Calculated properties

* NiAs-type MoN in P63/mmc: r²SCAN real relative permittivity (n² − k²) at 633 nm -2.2, ε_2 at 633 nm 12
* Ge2 La1 Mg1 Pd1 in I4̄m2, #119: r²SCAN G-modulus 54.6 GPa, Young's modulus 136 GPa, Poisson's ratio 0.25, mass density 6.79 g/cc, bulk modulus 90.5 GPa, universal anisotropy index (5G_V/G_R + K_V/K_R − 6) 0.13
* zinc-blende GaAs in F-43m, B on Ga's site next to Sn on Ga's site: HSE06 magnetic moment (q = +1) 0 μ_B
* Ga1 Mg1 Rh2 in P4/mmm, #123: r²SCAN plasma frequency 5.72 eV, √⟨v_F²⟩ 8.04 ×10⁵ m/s, λ × ρ_0 12.6 ×10⁻¹⁶ Ω m², smallest principal plasma frequency 5.16 eV, ħω_p (max) 5.98 eV, best-axis ρλ 11.5 ×10⁻¹⁶ Ω m²
* C₁₂H₁₂Cl₄N₂O₄ in C2/c, #15: r²SCAN+rVV10 energy above the hull (EAH) 303 meV atom⁻¹, E_coh per atom 4.63 eV/atom, mass density 1.81 g/cc
* GdCuIn in P-62m: SevenNet-l3i5 (machine-learned potential) lowest zone-center optical phonon frequency (negative if imaginary) 67.05 cm-1
* Na4 S4 Sn1 in P4̄2₁c, #114, positive charge carriers (holes): r²SCAN with spin–orbit coupling Seebeck coefficient S at T = 900 K and doping concentration 1e+18 cm⁻³ 769 μV/K, Seebeck coefficient S at T = 900 K and doping concentration 1e+19 cm⁻³ 570 μV/K, Seebeck coefficient S at T = 900 K and doping concentration 1e+20 cm⁻³ 373 μV/K, Seebeck coefficient S at T = 900 K and doping concentration 1e+21 cm⁻³ 186 μV/K
* Mo3 Ta2 W3 in Pmm2, #25, W_{Ta}⁰ defect (next to 4 Mo, 4 Ta and 6 W), 32-atom host supercell, chemical potentials taken from the elemental phases: r²SCAN defect formation energy 0.29 eV
* Ni3 Sn4 in R3̄m, #166: PBEsol with spin–orbit coupling energy below which phonons contribute half of the electrical resistivity at 77 K 12 meV
* As1 Ta1 in P6₃/mmc, #194: r²SCAN mass density 9.862 g/cc, mean nearest-neighbour (NN) spacing 2.538 Å, a 4.396 Å, c-axis length 5.149 Å, average distance from the As site to its 5 nearest neighbors 2.553 Å
* Pa-3 SrN2O6(111) on P-6m2 InSe(0001): r²SCAN+rVV10 with HSE06 band edges hole barrier from SrN₂O₆ into InSe -4.22 eV, electron barrier from InSe into SrN₂O₆ 0.456 eV
* S1 Se1 Si1 in P2₁/c, #14, -1% uniaxial deformation along [001]: rMS-RPBEl calculated bandgap 3.28 eV
* silver subfluoride (Ag₂F), (011̄1) surface, Ag₂F termination above Ag₂F: r²SCAN WF 4.61 eV
* CH4CsN3 in Pnma: r²SCAN+rVV10 hole effective mass along a 1.7 m0, hole effective mass along the c axis 3.1 m0, m*_h,b 5.0 m0
* O3 Yb2 in Ia3̄, #206: HSE06 calculated smallest valence-to-conduction band separation at the same k-point 4.64 eV; vs measured: band gap 5.22 eV
* C₈H₁₂N₆O₆ in P2₁/c, #14: r²SCAN+rVV10 number of electrons in occupied 2p states per N atom 4.2, VBM-referenced center of mass of the occupied N 2p partial DOS -5.73 eV
* Mg1 Mn1 Zn6 in Pmm2, #25: r²SCAN G-modulus 37.2 GPa, Young's modulus 96.6 GPa, Poisson's ratio 0.30, mass density 6.60 g/cc, bulk modulus 78.1 GPa, universal anisotropy index (5G_V/G_R + K_V/K_R − 6) 1.0
* PdAg7 in Fm-3m: r²SCAN V_zz(Pd) 0.00 ×10²¹ V/m²
* MgBeZn4Te6 in P3m1: PET-OMat-S (machine-learned potential) lowest zone-center optical phonon frequency (negative if imaginary) 23.33 cm-1, lattice thermal conductivity at 300 K, averaged over x, y and z 8.378 W/m-K, 300 K lattice thermal conductivity (LTC) transverse to the c axis 8.694 W/m-K, lattice thermal conductivity in the c direction at 300 K 7.745 W/m-K, isotropic average of the lattice thermal conductivity tensor at 300 K in the absence of isotopic disorder 8.609 W/m-K
* zinc-blende InP in F-43m, S on P's site next to Si on In's site: HSE06 (remark: shallow levels aren't counted) maximum stable charge 2 e, lower limit of the stable charge-state range 1 e
* Pa2AsN2 in P-3m1: r²SCAN average Bader charge of Pa 2.30 e, average Bader charge of As -1.38 e, average Bader charge of N -1.60 e
* C₁₅H₈O₄ in P1̄, #2: r²SCAN+rVV10 calculated bandgap 1.68 eV
* Cr1 Cu1 Na1 Se3 in P2₁/m, #11: r²SCAN plasma frequency 1.99 eV, √⟨v_F²⟩ 3.38 ×10⁵ m/s, λ × ρ_0 44.1 ×10⁻¹⁶ Ω m², smallest principal plasma frequency 0.38 eV, ħω_p (max) 2.98 eV, best-axis ρλ 19.2 ×10⁻¹⁶ Ω m²
* L10 FePt in P4/mmm, +2% uniaxial strain along [100]: MEAM (force field) lowest zone-center optical phonon frequency (negative if imaginary) 176.8 cm-1
* amorphous Al₂O₃ with a crystalline Mo₃VC₄ metal gate, interfacial oxygen 2 nm⁻²: r²SCAN (remark: a learned potential made the glass; this method failed its lab check) effective workfunction Φ_eff 4.207 eV
* Ce4 N2 Se3 in C2/c, #15: r²SCAN V_zz(N) 0.56 ×10²¹ V/m², η of the EFG at N 0.89, N NQCC (absolute value) 0.275 MHz, frequency of the uppermost N NQR line 0.268 MHz
* Ca8AuZn2 in Cm: r²SCAN number of electrons in occupied 5d states per Au atom 9.8, occupied Au 5d band centre relative to E_F -4.86 eV, number of electrons in occupied 3d states per Zn atom 10, occupied Zn 3d band centre relative to E_F -7.27 eV
* Co5 Hf4 Y1 in P4/mmm, #123, (110) surface, 8.9 Å thick layer: MACE-MPA-0 (machine-learned potential) surface energy σ 1.48 J/m2
* C8H6Br2O2 in P21/c: HSE06 calculated bandgap 4.01 eV
* La3 Nb1 O7 in C222₁, #20, (001) surface, La₂O₃ termination above O, from the bulk band edges: r²SCAN conduction band minimum below the vacuum level 0.66 eV
* Al8 W1 in I4/mmm, #139, biaxially strained by +2% in the (001) plane: HSE06 near-Fermi-level density of states (DOS, window half-width ≈ 0.2 eV) 0.406 states/eV per atom, energy difference ΔE with respect to the unstrained lattice 6.152 meV atom⁻¹, direction-averaged in-plane stress σ_ip (positive for tension) 2.744 GPa
* La5 Sn2 Te2 in Cmce, #64: r²SCAN+rVV10 second-order elastic constant C44 27.0 GPa, second-order elastic constant C55 26.8 GPa, second-order elastic constant C66 11.6 GPa